Computed values

Task: estimate the r2SCAN result for RbNaPb2O3 (R32) (temperature: 300, carriers: holes, doping: 19).
Answer: mobility of holes at 300 K by AMSET along the second-best axis 22 cm²/(V s), share of polar phonons in the pure crystal's scattering of holes at 300 K 96 %, mobility with 10¹⁹ holes per cm³ at 300 K by AMSET 21 cm²/(V s), conductivity with 10¹⁹ holes per cm³ at 300 K by AMSET 33 S/cm, peak figure of merit with holes at 300 K for an assumed lattice 0.13 and holes' deformation potential 1.4 eV